- TiTe on top of AlGaSb<sub>2</sub>(001): r²SCAN with HSE06 band edges (remark: this method failed its lab check) barrier height Φ<sub>Bn</sub> 0.93 eV, barrier height Φ<sub>Bp</sub> -0.08 eV
- ordered Rb<sub>0.8</sub>K<sub>0.2</sub>H (space group R-3m), (11-20) slab, 4.1 Å film: r²SCAN calculated electronic band gap 2.9 eV
- TlCrGe<sub>2</sub>Cl<sub>8</sub> (space group P-3): r²SCAN+U+rVV10 ΔH<sub>f</sub> -1.1 eV per atom
- CdZn<sub>2</sub>O<sub>3</sub> (space group Cc): r²SCAN maximum e<sub>33</sub> over all directions 1.11 C m⁻², maximum d<sub>33</sub> over all directions 11.4 pC/N, max. shear d coefficient 20.1 pC/N, hydrostatic piezoelectric strain coefficient (magnitude) 0.6 pC/N, highest longitudinal piezoelectric coefficient g 100 mV m/N, largest electromechanical coupling k_t² 6.3 %
- C<sub>13</sub>H<sub>14</sub>Cl<sub>2</sub>N<sub>2</sub>Pb (space group P2<sub>1</sub>/m), (001) slab, terminated by 2 H, with 2 H and Cl beneath, from the bulk band edges: HSE surface IP 6.1 eV
- CsNa<sub>2</sub>As (space group Pmmn): r²SCAN+rVV10 shifted to the HSE06 gap a-axis refractive index at 589 nm 2.91, refractive index n along [010] at λ = 589 nm 2.85, n<sub>c</sub>(589 nm) 3.31
- strontium diselenite (SrSe<sub>2</sub>O<sub>5</sub>) (space group P-1): r²SCAN stiffness coefficient c<sub>45</sub> -3.4 GPa, stiffness coefficient c<sub>46</sub> -2.9 GPa, stiffness coefficient c<sub>56</sub> -1.2 GPa
- PtSeTe (space group C2/m), S substituting for Se (site 2 of 2), 1 in 12: rVV10 electronic DOS in a window of about ±0.4 eV centered on the Fermi energy 0.369 states/eV per atom